Simulation summary

WYN3 (Pmc21)
functional: DFT (r2SCAN)
C44: 74.0 GPa
C55: 91.3 GPa
C66: 108 GPa